VWO5 in Pnma, #62 | r²SCAN+U | conventional cell volume: 416.9 Å³ | number of atoms in the cell: 28 | volume per atom: 14.89 Å³
La2RuGaO6 in I4/m | DFT-PBEsol | cell volume V (20 atoms): 237.9 Å³ | volume per atom: 11.89 Å³
NiCo6Ge in P-6m2, #187 | DFT-r2SCAN | unit-cell volume: 88.04 Å³ | number of atoms in the cell: 8
Te2Se in R3m, #160 | DFT (LDA) | unit-cell volume (hexagonal axes, Z = 3): 256.3 Å³
KMoCl4 in P-1, #2 | r²SCAN+rVV10 | volume of the unit cell (Z = 2): 292.0 Å³
MgPd5Al2 in I4/mmm, #139 | PET-OMat-S (machine-learned potential) | unit cell volume (16 atoms): 241.3 Å³
LaPdGa5 in P4/mmm, #123 | PET-OMAD-S (machine-learned potential) | unit cell volume: 133.3 Å³ | number of formula units Z: 1
FeIn2SiSe6 in P2_1, #4 | r²SCAN+rVV10 | cell volume V: 531.4 Å³ | number of formula units Z: 2 | volume per atom: 26.57 Å³
ZnHg2S3 in Cc | SevenNet-0 (machine-learned potential) | volume of the conventional unit cell: 591.2 Å³ | number of formula units Z: 4 | volume per atom: 24.63 Å³
Ba2AgAu4Sb3 in P-4m2, #115 | DFT-r2SCAN | volume of the unit cell (Z = 1): 260.0 Å³
NiSeTe in P2_13, #198 | LDA+U | conventional cell volume: 211.3 Å³ | number of atoms in the cell: 12
KZnAl2As3 in P4_2/mmc, #131 | r²SCAN+rVV10 | unit cell volume (Z = 2): 342.6 Å³ | volume per atom: 24.47 Å³
TiAgAl5 in P4/mmm | SCAN | unit cell volume (Z = 1): 116.8 Å³ | volume per atom: 16.68 Å³
V5RhGa2 in P-4m2, #115 | DFT (LDA) | volume of the unit cell: 102.6 Å³ | number of formula units Z: 1
RbLi3Br4 in Pmn21 | r²SCAN+rVV10 | volume of the unit cell: 463.5 Å³ | number of atoms in the cell: 16
ScPdAgZn in F-43m, #216 | WC | unit-cell volume: 259.6 Å³ | number of atoms in the cell: 16
Zr2TiGe6 in C222, #21 | DFT-HSE06 | conventional cell volume: 309.8 Å³ | number of atoms in the cell: 18
CoGaSn in Ima2, #46 | PET-OMat-S (machine-learned potential) | conventional cell volume: 198.4 Å³ | number of atoms in the cell: 12
Fe7CoNi6 in P4/mmm, #123 | MEAM (force field) | unit cell volume: 160.9 Å³ | number of formula units Z: 1 | volume per atom: 11.49 Å³
LuAg2GaS4 in I-4 | PET-OMat-S (machine-learned potential) | volume of the unit cell: 385.4 Å³ | number of formula units Z: 2
ZrCoSi in Pnma, #62 | DFT-PBE | volume of the unit cell: 178.0 Å³ | number of formula units Z: 4 | volume per atom: 14.83 Å³
HoSH in P-6m2, #187 | DFT-PBEsol | conventional cell volume (3 atoms): 42.74 Å³ | volume per atom: 14.25 Å³
TaNbN2 in P-3m1 | DFT-r2SCAN | conventional cell volume: 129.8 Å³ | number of atoms in the cell: 12 | volume per atom: 10.82 Å³
TiIn7 in Fm-3m, #225 | SevenNet-l3i5 (machine-learned potential) | volume of the unit cell (32 atoms): 778.2 Å³ | volume per atom: 24.32 Å³
NbRuCu in I4mm | SG4 | cell volume V (6 atoms): 85.77 Å³
CoAuCuSn3 in P-3m1, #164 | MACE-MPA-0 (machine-learned potential) | volume of the unit cell: 237.1 Å³ | number of atoms in the cell: 12
HfRh5Zn2 in I4/mmm, #139 | DFT-r2SCAN | cell volume V: 227.2 Å³ | number of atoms in the cell: 16
VTiWSi6 in P2, #3 | DFT-PBEsol | unit cell volume: 118.5 Å³ | number of atoms in the cell: 9
Ag3Au6In in P2_1/m, #11 | DFT-r2SCAN | cell volume (Z = 2): 357.2 Å³
W2Ru5ZnB2 in P4/mbm, #127 | DFT-r2SCAN | conventional cell volume: 247.0 Å³ | number of atoms in the cell: 20 | volume per atom: 12.35 Å³
Cs16W7O29 in Pm, #6 | DFT-r2SCAN | cell volume (Z = 1): 1293 Å³
SrGaPaO5 in C2/c, #15 | DFT-r2SCAN | conventional cell volume (Z = 4): 501.1 Å³